Simulation summary

- C₁₇H₁₆BrNO₃S (P1̄, no. 2): r2SCAN+rVV10 cell volume (78 atoms) 766.7 Å³, volume per atom 9.830 Å³
- β-Si3N4 (P63/m): r²SCAN cell volume 145.6 Å³, number of atoms in the cell 14
- HfNbO4 (P-4m2): PBE cell volume (Z = 1) 66.13 Å³, volume per atom 11.02 Å³
- InGaS₃ (indium gallium sulfide) (R3c, no. 161): PET-OMAD-S (machine-learned potential) cell volume (hexagonal axes) 597.3 Å³, number of formula units Z 6
- Sr-Pt-Al compound SrPt₃Al₂ (P6/mmm, no. 191): optB88-vdW cell volume (Z = 1) 111.6 Å³
- AuRaSF (P4/nmm, no. 129): PBEsol cell volume (Z = 2) 169.9 Å³, volume per atom 21.24 Å³
- TaSi (tantalum silicide) (Fm3̄m, no. 225): PBE cell volume (8 atoms) 137.1 Å³
- Zn₄SeS₃ (P4̄3m, no. 215): r2SCAN+rVV10 cell volume 160.6 Å³, number of atoms in the cell 8
- AlB6P7 (R3): PBEsol cell volume (hexagonal axes, Z = 3) 530.7 Å³
- CsZn₄As₃ (cesium zinc arsenide) (P4/mmm, no. 123): MS1 cell volume (8 atoms) 188.0 Å³, volume per atom 23.49 Å³
- CsCl-type AlPt: SevenNet-l3i5 (machine-learned potential) cell volume 29.53 Å³, number of formula units Z 1
- MnBiO₃ (manganese bismuth oxide) (Pm3̄m, no. 221): PBEsol cell volume 56.96 Å³, number of formula units Z 1
- half-Heusler SnAuSc (F4̄3m, no. 216): PBE cell volume (12 atoms) 276.1 Å³
- BaMg₂S₃ (barium magnesium sulfide) (Immm, no. 71): r²SCAN cell volume 276.7 Å³, number of atoms in the cell 12
- Hf-Sc-Al compound HfScAl₃ (C2, no. 5): PBEsol cell volume 730.5 Å³, number of atoms in the cell 40, volume per atom 18.26 Å³
- Mo-Ru-Ni compound Mo₂Ru₃Ni (P6̄m2, no. 187): r²SCAN cell volume (6 atoms) 83.09 Å³